1. tetragonal ordered AuIn$_{0.5}$Al$_{1.5}$ (P-4m2): MACE-MPA-0 (machine-learned potential) VRH shear modulus G 30.05 GPa, E$_{VRH}$ 80.62 GPa, elastic modulus C$_{11}$ 128.2 GPa, elastic modulus C$_{12}$ 55.07 GPa, elastic modulus C$_{13}$ 69.23 GPa, elastic modulus C$_{33}$ 120.4 GPa
2. WO(P2O7) (Pnma): r²SCAN mean Bader effective charge Q$_{B}$ of W 3.20 e, mean Bader effective charge Q$_{B}$ of P 3.89 e, mean Bader effective charge Q$_{B}$ of O -1.37 e
3. cubic AuNb$_{3}$ (Pm-3n): r²SCAN ω$_{p}$ 3.57 eV, rms Fermi velocity ⟨v_F²⟩^(1/2) 2.48 ×10⁵ m/s, bulk resistivity × electron mean free path 11.2 ×10⁻¹⁶ Ω m², spin polarization of the current 5 %
4. ErFeB$_4$ (Pbam, no. 55): r²SCAN (remark: 4f moments left out) fractional change in magnetic moment per fractional change in volume 2.88, inverse volume compressibility 202 GPa
5. TeO$_{2}$(101)/Nb(100) interface: r2SCAN+rVV10 (remark: this method missed its lab check) film material's bulk k-value (static, out-of-plane) 21.9, bulk ε$_{∞}$ of the film material along the surface normal 5.22
6. CaY2Cu2Al7 (R-3m): r²SCAN n(Y 4d) per atom summed over filled states 2.2, mean energy of the filled yttrium 4d states measured from the Fermi level -1.85 eV, n(Cu 3d) per atom summed over filled states 9.7, mean energy of the filled copper 3d states measured from the Fermi level -3.64 eV, n(Al 3p) per atom summed over filled states 2.4, mean energy of the filled aluminum 3p states measured from the Fermi level -3.15 eV
7. oldhamite (CaS), phosphorus substitutional on sulfur (P$_\text{S}$): r2SCAN with HSE06 band edges number of singly occupied orbitals in the +3 charge state 0.00, number of singly occupied orbitals in the +1 charge state 2, number of singly occupied orbitals in the 0 charge state 1, number of singly occupied orbitals in the -1 charge state 0.00
8. monoclinic Ge$_{3}$Ni$_{5}$ (C2/c): r²SCAN (remark: without LO-TO splitting) highest-frequency Γ mode without LO–TO splitting 315 1/cm
9. monoclinic Br$_{3}$C$_{2}$N (P2$_{1}$/c), under an applied pressure of 1.5 GPa: HSE06+D3(BJ) calculated bandgap energy 4.4 eV
10. Li4TcH6 (C2/c): HSE06 magnitude of the largest Tc magnetic moment within atomic spheres 0.43 μ_B
11. tetragonal C$_{8}$KO$_{8}$Y (P4/mcc): r²SCAN m* of holes parallel to the (001) plane 11 mₑ, m$_{h}$* (∥ c) 1.1 mₑ
12. monoclinic Rb$_{3}$Sb$_{2}$Te$_{6}$Zr (C2/m): r2SCAN+rVV10 formation energy from the elements -0.8 eV atom⁻¹